First-principles data

Ca7SnNb16O32 [Cm] | r²SCANh | cell volume (112 atoms) 1409 Å³ | volume per atom 12.58 Å³
monoclinic PtMgLa$_2$Se$_5$ [P2$_1$/c, #14] | r2SCAN meta-GGA | cell volume 931.7 Å³ | number of formula units Z 4
Ca2Co7P4 [Pmn21] | r2SCAN meta-GGA | cell volume 338.3 Å³ | number of formula units Z 2
orthorhombic TaTiCrC$_3$ [Imm2, #44] | PET-OMat-S (machine-learned potential) | cell volume 122.0 Å³ | number of formula units Z 2
tetragonal CrFeCsTe$_2$ [I$\bar{4}$m2, #119] | r²SCAN+rVV10 | cell volume (10 atoms) 297.1 Å³
orthorhombic Ta$_6$CN$_5$ [Amm2, #38] | DFT (PBEsol) | cell volume 271.8 Å³ | number of atoms in the cell 24
tetragonal TaScO$_4$ [I4$_1$md, #109] | SevenNet-0 (machine-learned potential) | cell volume 292.5 Å³ | number of formula units Z 4
cubic Ru$_3$TiC [Pm$\bar{3}$m, #221] | LAK | cell volume (Z = 1) 66.21 Å³
cubic ZnNi$_5$O$_8$ [F$\bar{4}$3m, #216] | PBE+U | cell volume (Z = 4) 571.8 Å³ | volume per atom 10.21 Å³
orthorhombic PtRuTaTi [Pmmm, #47] | PET-OMat-S (machine-learned potential) | cell volume 63.01 Å³ | number of atoms in the cell 4
tetragonal ZrSrO$_3$ | rigid-ion Morse (force field) | cell volume 282.4 Å³ | number of atoms in the cell 20 | volume per atom 14.12 Å³
tetragonal CuGd$_2$O$_4$ [I4/mmm, #139] | r²SCAN+rVV10 | cell volume 176.5 Å³ | number of formula units Z 2
tetragonal HgCuTi$_2$ [P4/mmm, #123] | OFR2 | cell volume 63.52 Å³ | number of atoms in the cell 4
monoclinic InMg$_3$N$_3$ [P2/m, #10] | r2SCAN meta-GGA | cell volume (14 atoms) 187.9 Å³
trigonal RhCaTeO$_6$ [P312, #149] | r2SCAN meta-GGA | cell volume (Z = 1) 116.6 Å³ | volume per atom 12.96 Å³
orthoferrite YbFeO3 [Pnma] | RPBE | cell volume (Z = 4) 230.2 Å³
AuAsN2 [I-42d] | r2SCAN meta-GGA | cell volume 207.8 Å³ | number of formula units Z 4
VZn7 [Fm-3m] | SevenNet-0 (machine-learned potential) | cell volume (32 atoms) 464.6 Å³ | volume per atom 14.52 Å³
rhombohedral ordered Cd$_{0.8}$Hg$_{0.2}$Se$_{0.4}$Te$_{0.6}$ [R3m, #160] | HSE06 hybrid DFT | cell volume (hexagonal axes) 983.0 Å³ | number of atoms in the cell 30
tetragonal Bi$_2$TlNi$_8$Nb$_2$ [I4/mmm, #139] | r2SCAN meta-GGA | cell volume 432.1 Å³ | number of formula units Z 2
monoclinic Cu$_2$RuLa$_8$ [C2/m, #12] | r2SCAN meta-GGA | cell volume 654.3 Å³ | number of formula units Z 2
orthorhombic PtSi [Pnma, #62] | optB88-vdW | cell volume (8 atoms) 124.6 Å³
trigonal ordered Mg$_{0.5}$Cd$_{0.5}$S$_{0.25}$Se$_{0.75}$ [P3m1, #156] | DFT-LDA | cell volume 202.1 Å³ | number of atoms in the cell 8
monoclinic CuLiPO$_4$ [P2$_1$/c, #14] | HSE06 hybrid DFT | cell volume (28 atoms) 285.0 Å³
rhombohedral ZnBaO$_2$ [R$\bar{3}$m, #166] | PBEsol+D3(BJ) | cell volume (hexagonal axes) 249.2 Å³ | number of atoms in the cell 12 | volume per atom 20.77 Å³
monoclinic Ti$_2$Sc$_2$O$_7$ [C2/m, #12] | rigid-ion Morse (force field) | cell volume (22 atoms) 290.6 Å³
orthorhombic Sr$_5$O$_4$Te [Cmcm, #63] | r2SCAN meta-GGA | cell volume 874.8 Å³ | number of formula units Z 4
monoclinic Hf$_3$ZrO$_8$ [P2/m, #10] | DFT (PBE) | cell volume 154.9 Å³ | number of formula units Z 1
monoclinic NaCa$_{14}$RuO$_{32}$ [C2/m, #12] | r2SCAN meta-GGA | cell volume (96 atoms) 1202 Å³
cubic Mn$_4$Cu$_3$CaO$_{12}$ [Im$\bar{3}$, #204] | PBE+U | cell volume (Z = 2) 405.2 Å³
hcp Re [P63/mmc] | DFT (PBE) | cell volume (2 atoms) 29.94 Å³
tetragonal SmOF [P4/nmm, #129] | SevenNet-l3i5 (machine-learned potential) | cell volume 76.82 Å³ | number of atoms in the cell 6